First-principles data

formula, space group, functional, result
W₂GaP, No. 99, HSEsol, unit cell volume (4 atoms) 56.91 Å³
HfSiO₄, No. 164, PET-OMAD-S (machine-learned potential), unit cell volume (12 atoms) 267.3 Å³
CsRh2Sb2, I4/mmm, r2SCAN+rVV10, unit cell volume 273.4 Å³; number of atoms in the cell 10
HfNF, No. 31, optB88-vdW, unit cell volume (6 atoms) 80.96 Å³; volume per atom 13.49 Å³
Sr₂Pd₅Au₅, No. 47, r2SCAN meta-GGA, unit cell volume (Z = 1) 239.3 Å³
MgZnO₂, No. 74, DFT (PBEsol), unit cell volume 305.7 Å³; number of formula units Z 8; volume per atom 9.553 Å³
W₂N, No. 58, DFT (PBEsol), unit cell volume (6 atoms) 72.44 Å³; volume per atom 12.07 Å³
Ge₃Si₇, No. 160, r2SCAN meta-GGA, unit cell volume (hexagonal axes) 625.6 Å³; number of formula units Z 3